Simulation summary

Crystal; Symmetry; System; Theory; Result
Au4BiSb; Amm2; -; r2SCAN meta-GGA; "plasma frequency ω_p 5.11 eV; Fermi velocity v_F (rms) 7.95 ×10⁵ m/s; ρ·λ 16.1 ×10⁻¹⁶ Ω m²; minimum plasma frequency 4.57 eV; ω_p,max 5.48 eV; resistivity × MFP along the best axis 14.6 ×10⁻¹⁶ Ω m²"
LiAcPuO5; C2/c; -; HSE06 hybrid DFT; computed band gap 2.72 eV
Ag0.75Cu1.25CdSiS4; Pmn2_1; chemically disordered alloy; r2SCAN meta-GGA; "ΔE_mix 9.8 meV atom⁻¹; mixing enthalpy interaction parameter 0.166 eV per shared site; ρ 4.41 g/cm3; volume expansion relative to Vegard's rule -0.2 %"
Zr3ReOsSi2; I4_1md; (110) surface; r2SCAN meta-GGA; work function 4.39 eV